Crystal & Space group & Functional & Computed energy difference ΔE (absorption onset minus band gap) [eV] & Photon energy hν at the 10 per micron onset of direct absorption [eV] & Coefficient of direct absorption for 589 nm light [per μm] & Ideal PCE at 0.5 μm absorber thickness (direct transitions only) [%] \\
\hline
ilmenite-type MnSnO3 & R-3 & r2SCAN+U shifted to the HSE06 gap & 0.64 & 4.57 & 0.00 & 5.7 \\